Computed values

| compound | symmetry | functional | theoretical least direct gap [eV] |
|---|---|---|---|
| Sr2AgPtO6 | P2_1/c | DFT-HSE06 | 0.35 |